Computed values

R-3c Ni3C(01-12) on R-3c Ga2O3(10-11) was studied in r2SCAN+rVV10 (remark: this method failed a lab check: work of separation), where its work of separation equals 2.25 J/m².
Within r2SCAN+rVV10, orthorhombic Sc2Te3(001) covered by cubic Co2MnSi(110) (remark: this method failed a lab check: work of separation) is found to have a work of separation of 1.90 J/m².
cubic LuMg(110) covered by hexagonal Co(0001) was studied in r2SCAN+rVV10, where its work of separation equals 3.47 J/m², its shortest distance across equals 2.50 Å and its contact potential equals 1.13 eV.
Within r2SCAN+rVV10, orthorhombic InVO4(010) covered by monoclinic Y2SiO5(20-1) is found to have a work of separation of 1.28 J/m², a shortest distance across of 1.84 Å and an interface dipole of -1.49 eV.
cubic GaSb(100) covered by orthorhombic Cs2P3(111) was studied in r2SCAN+rVV10, where its work of separation equals 0.34 J/m², its shortest distance across equals 2.61 Å and its interface dipole equals -2.24 eV.
tetragonal ScVO4(101) covered by cubic SrTiO3(110) was studied in r2SCAN+rVV10, where its work of separation equals 1.20 J/m², its shortest distance across equals 2.04 Å and its interface dipole equals 0.35 eV.
orthorhombic LaYO3(100) covered by cubic InP(110) was studied in r2SCAN+rVV10, where its work of separation equals 1.36 J/m², its shortest distance across equals 2.12 Å and its interface dipole equals 1.18 eV.
Within r2SCAN+rVV10, cubic CdS(100) covered by defect chalcopyrite ZnAl2Te4(100) is found to have a work of separation of 1.61 J/m², a shortest distance across of 2.22 Å and an interface dipole of -0.566 eV.
Within r2SCAN+rVV10, trigonal Tm2O2S(0001) covered by trigonal MgBr2(0001), lattice match 2 is found to have a work of separation of 0.250 J/m², a shortest distance across of 3.30 Å and an interface dipole of -0.142 eV.
Within r2SCAN+rVV10, cubic K2PdCl6(110) covered by orthorhombic Sb2S3(100) is found to have a work of separation of 0.159 J/m², a shortest distance across of 2.97 Å and an interface dipole of -0.674 eV.
Within r2SCAN+rVV10, Pnma PbBi2S4(100) on P63mc CdS(0001)A is found to have a work of separation of 0.593 J/m², a shortest distance across of 2.70 Å and an interface dipole of -0.288 eV.
Within r2SCAN+rVV10, tetragonal Mo5Ge3(100) covered by tetragonal Mo5Si3(100), lattice match 3 is found to have a work of separation of 4.93 J/m², a shortest distance across of 2.52 Å and a contact potential of 0.0375 eV.